Computed values

layered LiFeO2 (R-3m, no. 166)
functional: r2SCAN + SOC
MAE/V: -1.57 MJ/m³
MAE: -0.36 meV per magnetic atom